Task: estimate the r2SCAN meta-GGA result for interstitial He in Gd2Ru2O7 (space group Fd-3m).
Answer: binding energy of one added He atom -1.17 eV, volume that one added He atom takes up 2.5 Å³ and change of the cell's net moment with one He atom added 0.00 μB

Task: estimate the r2SCAN meta-GGA result for the helium interstitial (Heᵢ) in Na₂Ta₈C₉ (space group No. 166).
Answer: binding energy of one added He atom -0.86 eV, volume that one added He atom takes up 6.4 Å³ and change of the cell's net moment with one He atom added 0.00 μB